Computed values

When Ni22ZnB6 (Fm-3m) is calculated with DFT-PBEsol, the unit cell volume is 1101 Å³ and the number of atoms in the cell is 116.
When Mn2SnS4 (Cmmm) is calculated with DFT-r2SCAN, the unit cell volume (Z = 2) is 281.5 Å³.
We ran SevenNet-l3i5 (machine-learned potential) on GaAl2P2As (Imm2) and found that its unit cell volume (12 atoms) is 259.4 Å³.
We ran DFT-PBEsol on La3Hg2Sn4 (C2/m) and found that its unit cell volume (18 atoms) is 507.6 Å³.